Calculated properties

CaIn$_{2}$Sb [I$\bar{4}$m2, No. 119]
functional: r2SCAN+rVV10
N(E$_{F}$) with SOC: 0.37 per eV per atom

Zr6ZnSn [Pm-3]
functional: r²SCAN
N(E$_{F}$) with SOC: 1.02 per eV per atom

CePaSe$_{2}$ [R$\bar{3}$m, No. 166]
functional: r²SCAN
N(E$_{F}$) with SOC: 1.11 per eV per atom

Y$_{4}$BiSb$_{2}$As [P2/m, No. 10]
functional: r2SCAN+rVV10
N(E$_{F}$) with SOC: 0.11 per eV per atom

Pd3AuGa4 [R3]
functional: r²SCAN
N(E$_{F}$) with SOC: 0.18 per eV per atom

AuGaSn [P$\bar{1}$, No. 2]
functional: r²SCAN
N(E$_{F}$) with SOC: 0.31 per eV per atom

PtAgZn$_{6}$ [P$\bar{6}$m2, No. 187]
functional: r²SCAN
N(E$_{F}$) with SOC: 0.28 per eV per atom

Cr$_{5}$Ir$_{6}$Ga [Immm, No. 71]
functional: r²SCAN
N(E$_{F}$) with SOC: 0.88 per eV per atom

Ru$_{2}$WGa [P4/mmm, No. 123]
functional: r²SCAN
N(E$_{F}$) with SOC: 0.58 per eV per atom

BaMg$_{5}$Au$_{3}$ [Cmcm, No. 63]
functional: r²SCAN
N(E$_{F}$) with SOC: 0.51 per eV per atom

CuMnPu$_{2}$O$_{8}$ [Cmmm, No. 65]
functional: r²SCAN
N(E$_{F}$) with SOC: 0.36 per eV per atom

Hf$_{3}$CoRhCuAl$_{3}$ [P$\bar{6}$, No. 174]
functional: r²SCAN
N(E$_{F}$) with SOC: 0.23 per eV per atom
cohesion energy calculated with SO coupling: 5.37 eV atom⁻¹

Sc5HfAl2 [Pbam]
functional: r²SCAN
N(E$_{F}$) with SOC: 0.80 per eV per atom
cohesion energy calculated with SO coupling: 4.39 eV atom⁻¹

Lu$_{5}$NiPb$_{3}$ [P6$_{3}$/mcm, No. 193]
functional: r²SCAN
N(E$_{F}$) with SOC: 0.65 per eV per atom

Sc$_{3}$Pt$_{2}$In$_{3}$ [P$\bar{6}$2m, No. 189]
functional: r²SCAN
N(E$_{F}$) with SOC: 0.53 per eV per atom

MgMnPdPt [I-4m2]
functional: r²SCAN
N(E$_{F}$) with SOC: 0.23 per eV per atom

La2Rh2Au3 [C2/m]
functional: r²SCAN
N(E$_{F}$) with SOC: 0.42 per eV per atom

Ta3Rh4In [Pmma]
functional: r²SCAN
N(E$_{F}$) with SOC: 0.64 per eV per atom

Hf$_{3}$Zr$_{4}$Fe$_{2}$ [P$\bar{1}$, No. 2]
functional: r²SCAN
N(E$_{F}$) with SOC: 0.99 per eV per atom
cohesion energy calculated with SO coupling: 5.46 eV atom⁻¹

YZrPt [Pnma, No. 62]
functional: r²SCAN
N(E$_{F}$) with SOC: 0.74 per eV per atom
cohesion energy calculated with SO coupling: 5.92 eV atom⁻¹

MgPdPt$_{4}$As [P4/mmm, No. 123]
functional: r²SCAN
N(E$_{F}$) with SOC: 0.33 per eV per atom

CuAuGa$_{2}$ [Imm2, No. 44]
functional: r²SCAN
N(E$_{F}$) with SOC: 0.26 per eV per atom

BaTaS3 [P63/mmc]
functional: r²SCAN
N(E$_{F}$) with SOC: 0.23 per eV per atom

V$_{4}$W$_{2}$Zn$_{3}$C$_{3}$ [C2/c, No. 15]
functional: r²SCAN
N(E$_{F}$) with SOC: 0.41 per eV per atom
cohesion energy calculated with SO coupling: 5.35 eV atom⁻¹

Ag$_{5}$SnSe$_{6}$ [C2/m, No. 12]
functional: r²SCAN
N(E$_{F}$) with SOC: 0.44 per eV per atom

Ba$_{2}$Pd$_{6}$InSb [R$\bar{3}$m, No. 166]
functional: r²SCAN
N(E$_{F}$) with SOC: 0.22 per eV per atom

Hf$_{3}$AuGa$_{3}$ [C2/m, No. 12]
functional: r²SCAN
N(E$_{F}$) with SOC: 0.61 per eV per atom

La$_{5}$AuGa$_{4}$Al$_{15}$ [I4mm, No. 107]
functional: r²SCAN
N(E$_{F}$) with SOC: 0.54 per eV per atom

TiVBi [I4/mmm, No. 139]
functional: r2SCAN+rVV10
N(E$_{F}$) with SOC: 0.81 per eV per atom

La$_{2}$Pt$_{3}$ZnAl$_{4}$ [P$\bar{4}$m2, No. 115]
functional: r²SCAN
N(E$_{F}$) with SOC: 0.63 per eV per atom
cohesion energy calculated with SO coupling: 4.92 eV atom⁻¹

GdOsB$_{2}$ [Pnma, No. 62]
functional: r²SCAN
N(E$_{F}$) with SOC: 0.34 per eV per atom

Zr$_{3}$Fe$_{4}$Sn$_{4}$ [Pnma, No. 62]
functional: r²SCAN
N(E$_{F}$) with SOC: 0.47 per eV per atom